First-principles data

Within r²SCAN, amorphous Si0.95Sc0.05OxNy (N/(N+O) = 0.12) (remark: a learned potential made the glass) is found to have an E_form of -2.659 eV/atom. Within r²SCAN+D3, amorphous S48As39Ge7Si6 (remark: a learned potential made the glass) is found to have an E_form of -0.165 eV/atom. Within r²SCAN, amorphous SiO2-Ta2O5-Y2O3 (20.4 mol% Ta2O5 and 11.2 mol% Y2O3, balance SiO2) (remark: a learned potential made the glass) is found to have an E_form of -3.047 eV/atom. amorphous La62Al22Si16 oxide was studied in r²SCAN (remark: a learned potential made the glass), where its E_form equals -3.460 eV/atom.